{"compound": "Cu2Te", "space_group": "P21/c", "method": "r2SCAN", "unit cell volume (Z = 4) [Å³]": 237.5}
{"compound": "FeCo2Zn", "space_group": "Fm-3m", "method": "MACE-MPA-0 (machine-learned potential)", "cell volume (Z = 4) [Å³]": 189.5, "volume per atom [Å³]": 11.84}
{"compound": "MnPb", "space_group": "P213", "method": "r2SCAN", "volume of the conventional unit cell [Å³]": 179.0, "number of formula units Z": 4}
{"compound": "Fe3Mn4Pt", "space_group": "I4/mmm", "method": "LDA", "conventional cell volume (Z = 2) [Å³]": 168.2, "volume per atom [Å³]": 10.52}
{"compound": "WRh2Al", "space_group": "P4/mmm", "method": "PBEsol", "unit cell volume (Z = 1) [Å³]": 55.11}
{"compound": "Tl4O3", "space_group": "P21/m", "method": "rev-vdW-DF2", "cell volume (Z = 2) [Å³]": 279.2, "volume per atom [Å³]": 19.94}
{"compound": "Zr3C", "space_group": "P-3m1", "method": "r2SCAN+rVV10", "unit cell volume (Z = 1) [Å³]": 75.48}
{"compound": "Sc2BiTe", "space_group": "C2/m", "method": "rev-vdW-DF2", "conventional cell volume [Å³]": 211.4, "number of atoms in the cell": 8}
{"compound": "zinc-blende GeC", "space_group": "F-43m", "method": "r2SCAN", "volume of the unit cell [Å³]": 95.31, "number of atoms in the cell": 8, "volume per atom [Å³]": 11.91}
{"compound": "ZrHfGe2Sb2", "space_group": "P4mm", "method": "BEEF-vdW", "unit-cell volume [Å³]": 128.0, "number of atoms in the cell": 6}
{"compound": "Ni5Al3", "space_group": "P3m1", "method": "PBEsol", "volume of the unit cell (Z = 1) [Å³]": 95.33}
{"compound": "In5AsP3Sb", "space_group": "P1", "method": "PBEsol", "unit cell volume [Å³]": 273.9, "number of formula units Z": 1}
{"compound": "fcc Rh", "method": "vdW-DF3-opt2", "unit-cell volume (4 atoms) [Å³]": 55.08, "volume per atom [Å³]": 13.77}
{"compound": "Sc2S2BrCl", "space_group": "Pmm2", "method": "rev-vdW-DF2", "unit cell volume [Å³]": 144.5, "number of atoms in the cell": 6}
{"compound": "VZn3", "space_group": "Pm-3m", "method": "PET-OMAD-S (machine-learned potential)", "unit cell volume (Z = 1) [Å³]": 53.13}
{"compound": "ordered MnSe0.5S0.5", "space_group": "Cmc21", "method": "r2SCAN+rVV10", "volume of the conventional unit cell (16 atoms) [Å³]": 360.6}
{"compound": "Bi2Te3", "space_group": "R-3m", "method": "MACE-MPA-0+D3(BJ) (machine-learned potential)", "unit-cell volume (hexagonal axes, 15 atoms) [Å³]": 508.2}
{"compound": "Pb6SeSTe4", "space_group": "Cmmm", "method": "GFN1-xTB (tight binding)", "unit cell volume (Z = 2) [Å³]": 677.5}
{"compound": "Ce2MnO2Te2", "space_group": "C2/m", "method": "r2SCAN", "unit-cell volume (14 atoms) [Å³]": 312.1}
{"compound": "La2AgCuGe4", "space_group": "P-4m2", "method": "PBEsol", "volume of the conventional unit cell (8 atoms) [Å³]": 177.3}
{"compound": "CoCu2Al4", "space_group": "R-3m", "method": "HSE06", "remark": "doubtful", "unit cell volume (hexagonal axes) [Å³]": 291.4, "number of formula units Z": 3}
{"compound": "Ca7N", "space_group": "R-3", "method": "r2SCAN+rVV10", "unit-cell volume (hexagonal axes, Z = 3) [Å³]": 829.4}
{"compound": "Ge3Sn2C3", "space_group": "Fmm2", "method": "HSE06", "cell volume (Z = 4) [Å³]": 520.8}
{"compound": "rock salt NbC", "space_group": "Fm-3m", "method": "PW91", "unit cell volume (Z = 4) [Å³]": 91.83, "volume per atom [Å³]": 11.48}